Q: What does r2SCAN+rVV10 give for tetragonal Fr₃KPo₂ (P-4m2)?
A: The NN Fr–Po separation is 3.83 Å and the NN K–Po separation is 3.83 Å.

Task: estimate the r2SCAN result for monoclinic Na₂TbScSe₄ (P2/m).
Answer: NN Sc–Se separation 2.75 Å, NN Tb–Se separation 2.85 Å and NN Na–Se separation 2.96 Å

Task: estimate the r2SCAN result for orthorhombic Gd₂CuSi₃ (Fmmm).
Answer: NN Cu–Si separation 2.26 Å and NN Gd–Si separation 3.08 Å

Task: estimate the r2SCAN result for Rb5KF7 (Cmcm).
Answer: NN F–F separation 1.98 Å, NN K–F separation 2.47 Å and NN Rb–F separation 2.57 Å

Q: What does r2SCAN give for orthorhombic Sc₃Au₂Sn (Cmmm)?
A: The NN Sc–Au separation is 2.92 Å and the NN Sc–Sn separation is 2.99 Å.

Task: estimate the r2SCAN+rVV10 result for tetragonal Tl₂AsCl₅ (I4mm).
Answer: NN As–Cl separation 2.18 Å and NN Tl–Cl separation 3.33 Å

Q: What does r2SCAN give for tetragonal AgCu₂GeSe₄ (I-42m)?
A: The NN Cu–Se separation is 2.40 Å, the NN Ge–Se separation is 2.40 Å and the NN Ag–Se separation is 2.61 Å.

Q: What does r2SCAN give for monoclinic Cu₅P (C2/m)?
A: The NN Cu–P separation is 2.50 Å and the NN Cu–Cu separation is 2.51 Å.

Q: What does r2SCAN+rVV10 give for monoclinic Y₃Se₄ (C2/m)?
A: The NN Y–Se separation is 2.81 Å.

Q: What does r2SCAN give for tetragonal Eu₃S₂F₄ (I4/mmm)?
A: The NN Eu–F separation is 2.39 Å and the NN Eu–S separation is 2.88 Å.

Q: What does r2SCAN give for cubic Ag₇Se (Fm-3m)?
A: The NN Ag–Ag separation is 2.93 Å and the NN Ag–Se separation is 2.93 Å.

Task: estimate the r2SCAN result for orthorhombic Sc₇Si₂Te₂ (Imm2).
Answer: NN Sc–Si separation 2.70 Å and NN Sc–Te separation 2.85 Å

Q: What does r2SCAN give for tetragonal Sr₂CuZn₃Ge₄ (P-4m2)?
A: The NN Zn–Ge separation is 2.49 Å, the NN Cu–Ge separation is 2.55 Å and the NN Sr–Ge separation is 3.29 Å.

Task: estimate the r2SCAN+U result for orthorhombic Zn₃Mn₂O₇ (Cmc2₁).
Answer: NN Mn–O separation 1.88 Å and NN Zn–O separation 1.98 Å

Q: What does r2SCAN+U give for tetragonal LuCrO₄ (I4₁22)?
A: The NN Cr–O separation is 1.69 Å and the NN Lu–O separation is 2.25 Å.

Q: What does r2SCAN+rVV10 give for orthorhombic ScAlSe₃ (Pnma)?
A: The NN Al–Se separation is 2.38 Å and the NN Sc–Se separation is 2.65 Å.

Task: estimate the r2SCAN result for Y2RhIrGa (Imm2).
Answer: NN Ir–Ga separation 2.55 Å, NN Rh–Ga separation 2.55 Å and NN Y–Rh separation 2.92 Å

Q: What does r2SCAN give for U2Ni12P7 (P-6)?
A: The NN Ni–P separation is 2.14 Å and the NN U–P separation is 2.88 Å.

Q: What does r2SCAN give for monoclinic LaCuAg (C2/m)?
A: The NN Cu–Cu separation is 2.51 Å, the NN Cu–Ag separation is 2.69 Å and the NN La–Cu separation is 3.02 Å.

Q: What does r2SCAN+U give for triclinic LiMn₃Ti₂O₁₀ (P1)?
A: The NN Ti–O separation is 1.80 Å, the NN Mn–O separation is 1.82 Å and the NN Li–O separation is 1.98 Å.

Task: estimate the r2SCAN result for tetragonal Rh₄Ga₃Si (I4/mmm).
Answer: NN Rh–Ga separation 2.54 Å and NN Rh–Si separation 2.54 Å

Task: estimate the r2SCAN result for orthorhombic Sc₁₄HfAl (Amm2).
Answer: NN Sc–Al separation 2.93 Å, NN Sc–Sc separation 3.11 Å and NN Sc–Hf separation 3.13 Å

Q: What does r2SCAN+rVV10 give for orthorhombic Cs₂CuSb (Cmcm)?
A: The NN Cu–Sb separation is 2.49 Å and the NN Cs–Cu separation is 3.62 Å.

Q: What does r2SCAN+U+rVV10 give for triclinic CuH₁₀As₄O₁₆ (P-1)?
A: The NN H–O separation is 0.98 Å, the NN As–O separation is 1.66 Å and the NN Cu–O separation is 1.93 Å.